r2SCAN+rVV10 run on CsCdCmSe3 in #63 finished: hole mass (along a) = 0.57 m_e, hole mass (along b) = 2.9 m_e, hole mass (along c) = 3.3 m_e
r2SCAN run on Li3PaHf2Se6 in #12 finished: states at the Fermi level = 0.29 per eV per atom
a learned potential, on slabs that it relaxed and DFT didn't run on SrGdScZrS6 in #26 finished: mean surface energy of the equilibrium shape, from slabs that a learned potential relaxed and DFT didn't = 0.68 J/m², share of the equilibrium shape on its main form of face, from slabs that a learned potential relaxed and DFT didn't = 30 %, flatness of the equilibrium shape, from slabs that a learned potential relaxed and DFT didn't = 1.3, elongation of the equilibrium shape, from slabs that a learned potential relaxed and DFT didn't = 1.21, sphericity of the equilibrium shape, from slabs that a learned potential relaxed and DFT didn't = 0.88
PBEsol run on Zr4IrGa in P4/mcc finished: volume = 20 Å³/atom
r2SCAN run on amorphous Si81K13Ti6 oxide (remark: a learned potential made the glass) finished: static dielectric constant = 5.033
r2SCAN with HSE06 band edges run on GaAlO3 in #155, chlorine substituting for oxygen, 9d site (0.32, 0, 0), growth conditions most favorable to the defect (remark: further charges may be stable) finished: formation energy with Fermi level at valence band top (charge +1) = -0.21 eV
r2SCAN run on Pt4Ni3 in #146, ferromagnetically ordered finished: formation energy = -0.1 eV/atom
PET-MAD-S 1.6 (machine-learned potential) run on Sc2AgCu2 in #139 finished: shear modulus (Hill average) = 34.71 GPa, Young's modulus (Hill average) = 92.03 GPa, elastic constant C11 = 113.1 GPa, elastic constant C12 = 76.17 GPa, elastic constant C13 = 75.90 GPa, elastic constant C33 = 109.3 GPa
r2SCAN run on Li2CuCl4 in #12 finished: energy above hull = 12 meV/atom, cohesive energy = 3.24 eV/atom, density = 2.72 g/cm³
HSE06 run on CaBePH in #156 finished: volume = 13 Å³/atom
r2SCAN run on calcite-type GaBO3 finished: lattice thermal conductivity in its best direction at 300 K by the Boltzmann equation in r2SCAN = 17.50 W/(m K)
r2SCAN run on Pb3Zr2TiO9 in #8 (remark: has imaginary modes) finished: most imaginary phonon frequency = -49 cm-1, highest phonon frequency = 806 cm-1, highest longitudinal phonon frequency at gamma = 734 cm-1